Simulation summary

We ran r²SCAN on a neutral Ni monovacancy in tetragonal Ta2Ni3Pd3 in P4mm (Ni-rich) and found that its E_form is 1.7 eV.
We ran r2SCAN+rVV10 on a neutral Ti monovacancy (next to 8 Al and 4 Ti) in orthorhombic Ti3Nb3Al10 in Cmmm (relative to the pure elements, supercell of 32 atoms) (remark: doubtful: it includes the strain energy of another functional's geometry) and found that its E_form is 2.0 eV.
We ran r2SCAN+U on a neutral Fe monovacancy in Ruddlesden–Popper Sr2FeO3F (Fe-rich) and found that its E_form is 5.6 eV.
We ran r²SCAN on a neutral N monovacancy in cubic Zr4Cu2N in Fd-3m (N-rich) and found that its E_form is 4.8 eV.
We ran r²SCAN on a neutral Fe vacancy in L10 FePd in P4/mmm (Fe-rich) and found that its E_form is 1.3 eV.
We ran HSE06 on a neutral Sn-on-Ag antisite (site 1 of 7) in AuAg12Sn3 in Amm2 (32-atom cell, from the pure elements) (remark: doubtful: it includes the strain energy of another functional's geometry) and found that its E_form is 0.4 eV.
We ran r²SCAN on a neutral O monovacancy in CrVO4-type indium(III) phosphate in Cmcm (8f site at (0, 0.25, 0.06), O-rich conditions) and found that its E_form is 4.3 eV.
We ran r²SCAN on a neutral S monovacancy in monoclinic palladium(II) disulfate in P21/c (in the sulfur-rich limit, 4e position at fractional coordinates 0.28, 0.69, 0.58) and found that its E_form is 7.6 eV.
When a neutral Mg monovacancy (4-fold site) in orthorhombic Mg2PdO4 in Imma (relative to the pure elements, supercell of 56 atoms) is calculated with r²SCAN, the E_form is 8.6 eV.
When a neutral N-on-C antisite (next to 6 Hf) in Hf3Zr2C2N3 in Cm (30-atom cell, from the pure elements) is calculated with HSE06 (remark: doubtful: it includes the strain energy of another functional's geometry), the E_form is -1.3 eV.
We ran r²SCAN on a neutral Te-on-Zn antisite defect (next to 1 S and 3 Te) in orthorhombic Zn8SSeTe6 in Pmm2 (relative to the pure elements, supercell of 32 atoms) and found that its E_form is 3.5 eV.
When a neutral Se monovacancy (site 2 of 5) in monoclinic MgZn5SSe5 in Pm (relative to the pure elements, supercell of 24 atoms) is calculated with mBEEF (remark: doubtful: it includes the strain energy of another functional's geometry), the E_form is 3.8 eV.